First-principles data

We ran r2SCAN+U on CoFeGe2O6 (C2/c) and found that its modulus of rigidity (G) is 57.2 GPa, its modulus of elasticity in tension is 150 GPa, its Poisson ratio is 0.31, its mass density is 5.26 g/cm3, its inverse volume compressibility is 130 GPa and its universal elastic anisotropy index is 0.45.

When Ir2HfGa (I4/mmm) is calculated with DFT-r2SCAN, the (Vxx − Vyy)/Vzz at the Hf site is 0.00, the electric field gradient Vzz at Ga is 1.15 ×10²¹ V/m² and the (Vxx − Vyy)/Vzz at the Ga site is 0.00.

We ran LAK on Zr2MoAg (P4/mmm) and found that its density of states N(E) averaged over approximately EF ± 0.2 eV is 0.790 states/eV per atom and its average electron speed at the Fermi level is 4.048 10⁵ m/s.

We ran HSE06+SOC on InAs/Al0.375Ga0.625Sb on InAs(001) and found that its CBM of Al0.375Ga0.625Sb relative to InAs is 1.223 eV, its VBM of InAs relative to Al0.375Ga0.625Sb is -0.458 eV, its calculated band gap Eg of InAs is 0.300 eV and its calculated band gap Eg of Al0.375Ga0.625Sb is 1.064 eV.

We ran DFT-r2SCAN on Ca-Ti-Zr-Ni glass (21 at.% Ti, 18 at.% Zr and 7 at.% Ni, balance Ca) (remark: a learned potential made the glass; the alloy has partly unmixed) and found that its resistivity ρ at 300 K (Kubo-Greenwood) is 160 μΩ-cm.

When monoclinic bismuth titanate is calculated with r2SCAN+SOC, the valence-band spin-splitting energy is 10 meV, the conduction band spin-splitting energy is 62 meV and the conduction-band spin-splitting constant α is 0.54 eV Å.

When La2Pd3InSn4 (P-4m2) is calculated with DFT-r2SCAN, the calculated energy band gap is 0.00 eV.

We ran DFT-r2SCAN on Mg3In3Sn (P63/m) and found that its hyperbolic bandwidth is 0.00 eV and its mean interband ε″ (800–2500 nm) is 108.